Formula & Symmetry & Method & Remark & Result \\
\hline
MnCo5Sb & P4/mmm & DFT (r2SCAN) & doubtful: it relaxed to a cell whose proportions differ from the given one's by over 8% & unit cell volume (Z = 1) 95.35 Å³; volume per atom 13.62 Å³ \\
CPb4Si7 & P3m1 & PET-MAD-S 1.6 (machine-learned potential) & - & unit cell volume 300.6 Å³; number of atoms in the cell 12; volume per atom 25.05 Å³ \\
MgSnN2 & I-42d & PET-OMAD-S+D3(BJ) (machine-learned potential) & - & unit cell volume 218.4 Å³; number of formula units Z 4; volume per atom 13.65 Å³ \\
In2MoO8Se & Cmmm & HISS & - & volume of the unit cell 269.0 Å³; number of atoms in the cell 24; volume per atom 11.21 Å³ \\
K3Sb2Cl9 & P321 & DFT-LDA & - & unit cell volume 404.4 Å³; number of formula units Z 1 \\
La4Au3Pb & Pmm2 & mBEEF & - & volume of the unit cell 230.5 Å³; number of formula units Z 1; volume per atom 28.81 Å³ \\
AgAlNiPt & Pmmm & DFT (r2SCAN) & - & conventional cell volume (Z = 1) 55.92 Å³ \\
rock-salt indium(II) telluride & - & SCAN & - & unit-cell volume (8 atoms) 239.4 Å³ \\